Computed values

Calculations on a-(ZrO$_{2}$)$_{0.571}$(Al$_{2}$O$_{3}$)$_{0.19}$(HfO$_{2}$)$_{0.238}$ with r2SCAN+rVV10 (remark: a learned potential made the glass) yield a mean Born effective charge (BEC) on aluminum atoms of 3.01 e, a mean Born effective charge (BEC) on hafnium atoms of 4.93 e, a mean Born effective charge (BEC) on oxygen atoms of -2.37 e and a mean Born effective charge (BEC) on zirconium atoms of 5.05 e. Calculations on a-Si$_{25}$Te$_{40}$Se$_{35}$ (at.%) with r2SCAN+rVV10 (remark: a learned potential made the glass) yield a mean Born effective charge (BEC) on selenium atoms of -1.30 e, a mean Born effective charge (BEC) on silicon atoms of 2.19 e and a mean Born effective charge (BEC) on tellurium atoms of -0.24 e. Calculations on a-(GeO$_{2}$)$_{0.351}$(In$_{2}$O$_{3}$)$_{0.17}$(SnO$_{2}$)$_{0.339}$(ZnO)$_{0.14}$ with r2SCAN+rVV10 (remark: a learned potential made the glass) yield a mean Born effective charge (BEC) on germanium atoms of 3.51 e, a mean Born effective charge (BEC) on indium atoms of 3.32 e, a mean Born effective charge (BEC) on oxygen atoms of -1.99 e, a mean Born effective charge (BEC) on tin atoms of 3.99 e and a mean Born effective charge (BEC) on zinc atoms of 2.21 e. With r2SCAN+rVV10, we obtain for amorphous Al51Ca49 oxide (remark: a learned potential made the glass) a mean Born effective charge (BEC) on aluminum atoms of 2.49 e, a mean Born effective charge (BEC) on calcium atoms of 2.31 e and a mean Born effective charge (BEC) on oxygen atoms of -1.91 e. With r2SCAN+rVV10, we obtain for amorphous Al65P24B11 oxide (remark: a learned potential made the glass) a mean Born effective charge (BEC) on aluminum atoms of 2.78 e, a mean Born effective charge (BEC) on boron atoms of 2.20 e, a mean Born effective charge (BEC) on oxygen atoms of -1.67 e and a mean Born effective charge (BEC) on phosphorus atoms of 3.53 e. With r2SCAN+rVV10, we obtain for a-Al$_{0.6}$Si$_{0.4}$O$_{0.68}$N$_{0.68}$ (remark: a learned potential made the glass) a mean Born effective charge (BEC) on aluminum atoms of 2.76 e, a mean Born effective charge (BEC) on nitrogen atoms of -2.31 e, a mean Born effective charge (BEC) on oxygen atoms of -1.97 e and a mean Born effective charge (BEC) on silicon atoms of 3.14 e. Calculations on a-(Al$_{2}$O$_{3}$)$_{0.61}$(Nb$_{2}$O$_{5}$)$_{0.39}$ with r2SCAN+rVV10 (remark: a learned potential made the glass) yield a mean Born effective charge (BEC) on aluminum atoms of 3.10 e, a mean Born effective charge (BEC) on niobium atoms of 5.40 e and a mean Born effective charge (BEC) on oxygen atoms of -2.11 e. Calculations on a-Ge$_{5}$P$_{15}$Te$_{45}$Se$_{35}$ (at.%) with r2SCAN+rVV10 (remark: a learned potential made the glass) yield a mean Born effective charge (BEC) on germanium atoms of 2.63 e, a mean Born effective charge (BEC) on phosphorus atoms of 1.08 e, a mean Born effective charge (BEC) on selenium atoms of -1.34 e and a mean Born effective charge (BEC) on tellurium atoms of 0.43 e. With r2SCAN+rVV10, we obtain for a-(TiO$_{2}$)$_{0.6}$(Al$_{2}$O$_{3}$)$_{0.25}$(HfO$_{2}$)$_{0.15}$ (remark: a learned potential made the glass) a mean Born effective charge (BEC) on aluminum atoms of 3.15 e, a mean Born effective charge (BEC) on hafnium atoms of 5.11 e, a mean Born effective charge (BEC) on oxygen atoms of -2.31 e and a mean Born effective charge (BEC) on titanium atoms of 4.73 e. Calculations on a-(SiO$_{2}$)$_{0.833}$(GeO$_{2}$)$_{0.125}$(P$_{2}$O$_{5}$)$_{0.042}$ with r2SCAN+rVV10 (remark: a learned potential made the glass; the cells have voids) yield a mean Born effective charge (BEC) on germanium atoms of 3.22 e, a mean Born effective charge (BEC) on oxygen atoms of -1.58 e, a mean Born effective charge (BEC) on phosphorus atoms of 3.39 e and a mean Born effective charge (BEC) on silicon atoms of 3.21 e. Calculations on a-(SiO$_{2}$)$_{0.56}$(GeO$_{2}$)$_{0.36}$(CaO)$_{0.08}$ with r2SCAN+rVV10 (remark: a learned potential made the glass) yield a mean Born effective charge (BEC) on calcium atoms of 2.35 e, a mean Born effective charge (BEC) on germanium atoms of 3.25 e, a mean Born effective charge (BEC) on oxygen atoms of -1.66 e and a mean Born effective charge (BEC) on silicon atoms of 3.26 e.